First-principles data

Q: What does HSE06 with spin–orbit coupling give for electrons in the conduction band of cubic ordered Mg$_{0.25}$Hg$_{0.75}$Te (P-43m, cubic)?
A: The Seebeck coefficient at 300 K (doping 1e+18 per cm³) is -136 μV/K and the Seebeck coefficient at 300 K (doping 1e+19 per cm³) is -45 μV/K.

Task: estimate the HSE06 with spin–orbit coupling result for electrons in the conduction band of rhombohedral strontium nitride hydride (R-3m, rhombohedral).
Answer: Seebeck coefficient at 300 K (doping 1e+18 per cm³) -544 μV/K, Seebeck coefficient at 300 K (doping 1e+19 per cm³) -347 μV/K, Seebeck coefficient at 300 K (doping 1e+20 per cm³) -164 μV/K and Seebeck coefficient at 300 K (doping 1e+21 per cm³) -50 μV/K